Computed values

amorphous Zr72Ti18N10 by r2SCAN meta-GGA (remark: a learned potential made the glass; some cells are partly ordered; not converged) -> Seebeck coefficient α (T = 300 K) 2.1 μV K⁻¹